Ta$_5$Y$_{11}$O$_{28}$ (C2/m) / r²SCAN / unit cell volume (88 atoms) 1137 Å³ / volume per atom 12.92 Å³
Cu16Zn6Si7 (Fm-3m) / r²SCAN / unit cell volume 1488 Å³ / number of atoms in the cell 116 / volume per atom 12.83 Å³
HgBe3S2Se2 (Pmm2) / MACE-MPA-0 (machine-learned potential) / unit cell volume (Z = 1) 149.4 Å³ / volume per atom 18.67 Å³
wurtzite copper hydride / r2SCANh / unit cell volume (4 atoms) 31.64 Å³
GeIr2O5 (Cc) / r²SCAN / cell volume 1702 Å³ / number of atoms in the cell 160 / volume per atom 10.64 Å³
Ti8Rh (R-3) / GGA-PBE / unit cell volume (hexagonal axes, 27 atoms) 450.4 Å³
hafnium titanate (C2/m) / SevenNet-0 (machine-learned potential) / volume of the unit cell (24 atoms) 311.5 Å³ / volume per atom 12.98 Å³
AlCo$_2$Ti$_5$C$_5$ (P4/mmm) / GGA-PBEsol / unit cell volume (Z = 1) 134.4 Å³ / volume per atom 10.34 Å³
Ni7AuIn4 (P2/m) / r²SCAN / unit cell volume 168.4 Å³ / number of formula units Z 1 / volume per atom 14.03 Å³
AuMg$_2$Ba (Cmcm) / GGA-PBEsol / unit cell volume 434.0 Å³ / number of atoms in the cell 16
Ga2AlBP4 (P-42m) / HSE / cell volume 143.6 Å³ / number of formula units Z 1 / volume per atom 17.95 Å³
CuGeOS (P4/nmm) / rev-vdW-DF2 / unit cell volume (8 atoms) 143.3 Å³
HZO (P2$_1$/m) / GGA-PBE / cell volume (12 atoms) 136.6 Å³ / volume per atom 11.38 Å³
Sr2CuIn3 (Cm) / GGA-PBEsol / volume of the unit cell (12 atoms) 317.6 Å³
L12 GaFe$_3$ (Pm$\bar{3}$m) / MACE-MPA-0 (machine-learned potential) / unit cell volume 49.04 Å³ / number of formula units Z 1
Sc3RhGaAl2SnGe (Pm) / r²SCAN / cell volume V 164.7 Å³ / number of formula units Z 1
TiV2 (P63/mmc) / MEAM (force field) / volume of the conventional unit cell (Z = 4) 179.1 Å³
Cu$_{15}$K$_{13}$Te$_{14}$ (P3) / HSE06+D3 / unit cell volume 1112 Å³ / number of atoms in the cell 42
AlAgMg$_2$Se$_4$ (I$\bar{4}$2m) / GGA-PBEsol / unit cell volume (16 atoms) 401.6 Å³
grumiplucite (HgBi$_2$S$_4$) (C2/m) / r2SCAN+D4 / unit cell volume 716.0 Å³ / number of formula units Z 4
AlInNa$_2$SeS$_3$ (P1) / PET-OMAD-S (machine-learned potential) / cell volume V 200.0 Å³ / number of atoms in the cell 8
Pu6VO12 (P-1) / r2SCAN+U / unit-cell volume (Z = 1) 271.5 Å³
monoclinic Cu$_2$SiS$_3$ / r²SCAN / cell volume (Z = 4) 417.6 Å³
HgMgTe$_2$ (Pmn2$_1$) / GGA-PBEsol / cell volume V 271.3 Å³ / number of formula units Z 2
AgScFr$_2$Cl$_6$ (Fm$\bar{3}$m) / HSE / conventional cell volume 1195 Å³ / number of formula units Z 4 / volume per atom 29.88 Å³
SnPI (Cm) / GGA-PBEsol / volume of the conventional unit cell (Z = 8) 726.9 Å³
NiCoFe (I4mm) / GGA-PBEsol / unit cell volume (Z = 2) 63.97 Å³
BaLaFe7Co (P-3m1) / r²SCAN / unit cell volume (Z = 2) 380.4 Å³
TiZrC (R-3m) / r²SCAN / unit-cell volume (hexagonal axes, 18 atoms) 273.7 Å³ / volume per atom 15.20 Å³
BaSnSi3O9 (P-6c2) / r²SCAN / conventional cell volume (Z = 2) 390.6 Å³
Ni$_5$MnSc$_6$ (Pmma) / r²SCAN / volume of the conventional unit cell (24 atoms) 389.5 Å³
Cu$_5$Ni$_4$ (I4/mmm) / GGA-PBEsol / volume of the conventional unit cell (18 atoms) 195.1 Å³ / volume per atom 10.84 Å³